r2SCAN run on orthorhombic NiCu4Zn intermetallic [No. 51] finished: unit cell volume = 138.0 Å³, number of formula units Z = 2, volume per atom = 11.50 Å³
PBEsol run on orthorhombic AlAsIn3P3 [No. 39] finished: unit cell volume (32 atoms) = 789.0 Å³, volume per atom = 24.66 Å³
r2SCAN run on trigonal sodium strontium nitride Na2Sr2N [No. 164] finished: unit cell volume (Z = 2) = 332.6 Å³, volume per atom = 33.26 Å³
r2SCAN run on orthorhombic N4P2Pb [No. 40] finished: unit cell volume = 348.9 Å³, number of formula units Z = 4
r2SCAN run on monoclinic potassium iron oxide K2Fe2O5 [No. 12] finished: unit cell volume (18 atoms) = 247.7 Å³
r2SCAN run on hexagonal magnesium gallium antimonide Mg14GaSb [No. 187] finished: conventional cell volume = 352.5 Å³, number of formula units Z = 1
PET-OMat-S (machine-learned potential) run on monoclinic AlCu2InS2Se2 [No. 5] finished: unit cell volume = 349.6 Å³, number of formula units Z = 2
HSE06+D3(BJ) run on joséite-B (Bi4STe2) finished: cell volume V (hexagonal axes, 21 atoms) = 638.2 Å³, volume per atom = 30.39 Å³
SCAN+rVV10 run on orthorhombic LaO3Sc [No. 62] finished: conventional cell volume (Z = 4) = 264.5 Å³
PET-OMAD-S (machine-learned potential) run on B2 CuY finished: volume of the unit cell = 40.14 Å³, number of formula units Z = 1, volume per atom = 20.07 Å³
LAK run on tetragonal AlPt2SiSr [No. 119] finished: cell volume V = 198.7 Å³, number of atoms in the cell = 10, volume per atom = 19.87 Å³
r2SCAN run on orthorhombic Ca2GePd4Sb [No. 31] finished: volume of the unit cell (Z = 2) = 316.8 Å³
HSE06 run on tetragonal La3Au2 intermetallic [No. 139] (remark: doubtful: it relaxed to a cell whose proportions differ from the given one's by over 8%) finished: unit cell volume (10 atoms) = 297.1 Å³, volume per atom = 29.71 Å³
r2SCAN+U+rVV10 run on delafossite CuFeO2 [No. 166] finished: unit-cell volume (hexagonal axes, 12 atoms) = 136.2 Å³
r2SCAN+rVV10 run on Y2Rh3Ga [R-3m] finished: cell volume V (hexagonal axes, 18 atoms) = 315.5 Å³
r2SCAN+D3(BJ) run on rhombohedral Ga2Hg2Se3Te [No. 160] finished: unit-cell volume (hexagonal axes) = 702.9 Å³, number of atoms in the cell = 24, volume per atom = 29.29 Å³
PBEsol+D3(BJ) run on monoclinic rubidium sodium zinc sulfide RbNaZnS2 [No. 15] finished: unit cell volume = 478.7 Å³, number of atoms in the cell = 20, volume per atom = 23.93 Å³
LDA run on orthorhombic CuZn2Ga intermetallic [No. 25] finished: unit cell volume (4 atoms) = 53.28 Å³, volume per atom = 13.32 Å³
PBEsol run on trigonal Cu3Se2Te [No. 156] finished: unit cell volume = 244.1 Å³, number of atoms in the cell = 12, volume per atom = 20.34 Å³
HSE06 run on hexagonal lithium strontium antimonide LiSrSb [No. 194] finished: volume of the conventional unit cell (Z = 2) = 168.1 Å³
PBEsol run on orthorhombic ClH4K5 [No. 71] finished: unit cell volume (20 atoms) = 485.3 Å³
r2SCAN+rVV10 run on monoclinic zirconium tungsten selenide Zr2WSe7 [No. 5] finished: cell volume = 2038 Å³, number of atoms in the cell = 80
r2SCAN run on tetragonal strontium zirconium oxide Sr3ZrO5 [No. 118] finished: unit cell volume = 579.6 Å³, number of atoms in the cell = 36
PBEsol run on rhombohedral cadmium scandium tin oxide CdSc2SnO6 [No. 146] finished: unit cell volume (hexagonal axes) = 368.6 Å³, number of formula units Z = 3
r2SCAN+rVV10 run on monoclinic silver copper tin telluride AgCuSnTe3 [No. 11] finished: unit-cell volume = 312.5 Å³, number of atoms in the cell = 12
HSE06 run on tetragonal barium copper fluoride BaCu2F6 [No. 97] finished: conventional cell volume = 269.8 Å³, number of formula units Z = 2, volume per atom = 14.99 Å³
PBE+U run on wurtzite ZnO [P63mc] finished: unit cell volume (4 atoms) = 49.66 Å³
rev-vdW-DF2 run on orthorhombic BIN [No. 39] finished: unit-cell volume (Z = 16) = 965.3 Å³
PBEsol run on tetragonal CoPt intermetallic [No. 129] finished: unit cell volume = 51.58 Å³, number of formula units Z = 2, volume per atom = 12.90 Å³
r2SCAN+D3(BJ) run on trigonal PtSe2Te2W [No. 156] finished: unit cell volume = 140.2 Å³, number of formula units Z = 1
r2SCAN+D4 run on rocksalt FeO finished: volume of the unit cell (Z = 4) = 78.96 Å³, volume per atom = 9.870 Å³
optB88-vdW run on cubic Ni2ZrSn intermetallic [No. 225] finished: cell volume = 250.9 Å³, number of formula units Z = 4